DFT results

trigonal BaSi2 (P-3m1), -1.5% biaxial strain in the (10-10) plane | HSE06 | lowest Γ-point phonon frequency excluding acoustic modes (imaginary reported as negative) 145.5 cm-1
tetragonal BaLa<sub>2</sub>ZnO<sub>5</sub> (I4/mcm, No. 140), (112) slab | r²SCAN (remark: about 1.0 eV less on a face of like energy) | surface semilocal EA 1.23 eV | surface semilocal ionization energy 4.84 eV
glassy C<sub>71</sub>H<sub>15</sub>Si<sub>14</sub> (2.812 g/cc) | r2SCAN+rVV10 (remark: a learned potential made the glass; the glass is under strong stress; this method failed its lab check; its conductivities tend to be low) | κ<sub>AF</sub>(600 K) 1.86 W m-1 K-1
monoclinic Ag<sub>3</sub>NpSe<sub>4</sub> (C2/m, No. 12) | r²SCAN | unsigned on-site spin magnetic moment (Np, w/ SOC) 2.91 Bohr magnetons | total spin magnetic moment with spin-orbit coupling 2.76 μB per formula unit